Calculated properties

Compound	Space group	Case	experiment	Theory	Remark	Result
iron disilicide	P42/mnm	-	FeSi2 (β, Cmce): band gap = 0.85 eV (direct)	evGW0@r²SCAN	-	calculated band gap 1.00 eV
a-Si0.68Al0.18Ca0.14O1.18N0.39	-	-	-	r²SCAN+rVV10	a learned potential made the glass	density 2.787 g/cm³; Young's modulus 121.485 GPa; mean coordination of the cations 4.404; mean bond length 1.851 Å; formation energy -2.558 eV/atom
Nb4CuP	P4/mcc	-	-	DFT-r2SCAN	metallic, and in good metals electrons carry most of the heat	bulk over shear modulus 2.16; longitudinal sound speed 6.27 km/s; transverse sound speed 3.35 km/s; mean sound speed 3.75 km/s; Debye temperature 444 K; minimum lattice thermal conductivity 1.1 W/(m K)
LiNiNp2S5	Cmc21	-	-	DFT-r2SCAN	-	volume 19.3 Å³/atom
Ca3Cu2Zn2As4	P-3m1	point defect Li_Ca, 2c (0, 0, 0.27)	-	r²SCAN with HSE06 band edges	-	transition level above valence band (0/-1) 0.01 eV; transition level below conduction band (0/-1) 0.66 eV
PrAgSb2	P4/nmm	-	-	r²SCAN+rVV10	-	permittivity at 633 nm (ε1) 5.7; permittivity at 633 nm (ε2) 15
MgHfCoRh	P4mm	-	-	DFT-r2SCAN	-	field gradient Vzz (Mg) -0.03 ×10²¹ V/m²; field gradient Vzz (Hf) 6.70 ×10²¹ V/m²; field gradient's asymmetry (Hf) 0.00; quadrupole coupling size (Hf) 546 MHz; highest NQR line (Hf) 117 MHz; field gradient Vzz (Co) -1.26 ×10²¹ V/m²
rock-salt vanadium monohydride	-	-	-	DFT-r2SCAN	-	volume 7.5 Å³/atom
Ti2V4O9	P-3c1	gap: HSE06, wavelength: 540, thickness: 500	-	r²SCAN+U with independent particles and HSE06's gap	-	spread of the onset of absorption between polarisations 0.09 eV; limiting solar efficiency of a film 500 nm thick 29.9 %; electronic permittivity by independent particles 8.00
SnBS3	P21/c	-	-	r²SCAN+rVV10	-	field gradient Vzz (Sn) -9.71 ×10²¹ V/m²; field gradient's asymmetry (Sn) 0.70; field gradient Vzz (B) 0.35 ×10²¹ V/m²; field gradient's asymmetry (B) 0.49; quadrupole coupling size (B) 0.340 MHz; highest NQR line (B) 0.177 MHz
pyrochlore Tl2Ge2O7	-	-	-	r²SCAN shifted to the HSE06 gap	-	direct absorption at 589 nm 0.041 per μm; efficiency of an ideal solar cell 0.5 μm thick by direct absorption 9.9 %
Fe2Co	Cmmm	-	-	DFT-r2SCAN	-	mean Bader charge (Fe) 0.10 e; mean Bader charge (Co) -0.19 e